monoclinic ordered WSe<sub>0.75</sub>S<sub>0.25</sub>Te [#6] by rVV10 → harmonic mean of the directional hole effective masses 0.883 mₑ, G<sub>VRH</sub> 29.22 GPa, Young's modulus E in the Hill approximation 72.29 GPa, highest Γ-point phonon frequency of the simulation cell 348.3 cm-1, ΔH<sub>mix</sub> relative to WSTe (R3m) and WSeTe (R3m) -0.252 meV atom⁻¹, Voigt-Reuss-Hill Poisson ratio ν<sub>VRH</sub> 0.237
orthorhombic C<sub>8</sub>O<sub>4</sub>Se<sub>2</sub> [#58] by r2SCAN+D4 → harmonic mean of the directional hole effective masses 1.048 mₑ